r2SCAN broken-symmetry total energies run on NV⁻ in diamond at (+0.5, +0.5, 0)% strain, 0.55% ¹³C finished: singlet energy relative to the triplet = 0.29 eV